Computed values

CrMnGaC in P63mc; r²SCAN; average Bader volume of Cr: 9.4 Å3; average Bader volume of Mn: 10.1 Å3; average Bader volume of Ga: 16.8 Å3; average Bader volume of C: 9.8 Å3
B1 BrRb; HSE06; calculated minimum vertical gap between the valence and conduction bands: 5.53 eV; calculated fundamental gap including spin–orbit effects: 5.36 eV; calculated smallest direct gap including spin–orbit coupling (SOC): 5.36 eV [lab value: band gap = 7.51 eV (NaCl structure), band gap = 7.7 eV (single crystal)]
In2Li3O6Sc in #12; r2SCAN shifted to the HSE06 gap; index of refraction at 589 nm for light polarized perpendicular to the ab-plane: 1.89; real part of the refractive index for E ∥ a at 589 nm: 1.96; refractive index n along [010] at λ = 589 nm: 1.96
NpO6RbV in #5; r²SCAN; electron effective mass: 5.50 m0
orthorhombic CaGe2O5, Ge self-interstitial; r2SCAN with HSE06 band edges (remark: further charges may be stable); charge-state transition level (4+/2+) referenced to the VBM: 2.60 eV; charge-state transition level (4+/2+) under the CBM: 2.28 eV; charge-state transition level (2+/0) referenced to the VBM: 3.56 eV; charge-state transition level (2+/0) under the CBM: 1.31 eV
Br3F3Hf3Mo4N6S8Zr3 in #143; r²SCAN; formation energy from the elements: -1.77 eV atom⁻¹
Ba3Mn2O9Ru in #160; r2SCAN+U; hydrostatic pressure coefficient of the energy gap: -3.8 meV/GPa; calculated ∂E_g/∂(ln V): 0.43 eV; calculated a_V (lowest direct gap): 0.53 eV; volume dependence of the magnetic moment, ∂ln m/∂ln V: 0.49; bulk modulus: 115 GPa
Al4Cu5LiMg3Se16Zn4(1-12) surface in #1; r²SCAN; surface energy per unit area: 0.48 J/m^2
alpha-rhombohedral B; r²SCAN; orientation-averaged linear expansion coefficient α(300 K): 3.6 10⁻⁶/K; mean CLTE, 300 K to 1000 K: 6.4 10⁻⁶/K; full-QHA average linear expansion coefficient α at 300 K: 3.6 10⁻⁶/K; Gruneisen constant at 300 K: 0.89; isochoric temperature derivative of pressure at 300 K: 2.2 MPa/K; ΔV_ZP/V_static: 1.28 % of volume [lab value: B (phase not stated): linear thermal expansion coefficient = 5 10⁻⁶/K (273 to 373 K); B (β, R-3m): Grüneisen parameter = 1 (high-temperature limit, thermal expansion data)]
hexagonal GaN(10-10) on a rhombohedral Ba2BiSbO6(10-11) substrate; r2SCAN+rVV10; work of separation W_sep: 1.61 J/m^2; minimum interfacial distance: 1.90 Å; interface dipole potential: 2.33 eV
As2Ga4PSb in #6, Ge dopant on an As site (site 1 of 2), 1 in every 8 substituted; r2SCAN+SOC (remark: doubtful: it includes the strain energy of another functional's geometry); substitution energy E_sub: 1.10 eV
hexagonal Hf(10-10)/rhombohedral Ba2BiSbO6(10-11) Schottky contact; r2SCAN+rVV10 with HSE06 band edges (remark: this method failed a lab check: a barrier's change between two metals on one substrate); Φ_Bp: 2.47 eV